First-principles data

1. GdCoIn5 (No. 123): r²SCAN ρ_calc 8.45 g/cm^3, formation energy ΔEcp relative to the most competing phases 3 meV atom⁻¹, atomization energy per atom 3.27 eV/atom, N(EF) 0.33 per eV per atom
2. Na11Hg2Cd2 (P-3m1): r²SCAN ρ_calc 3.47 g/cm^3, formation energy ΔEcp relative to the most competing phases 26 meV atom⁻¹, atomization energy per atom 1.08 eV/atom, N(EF) 0.43 per eV per atom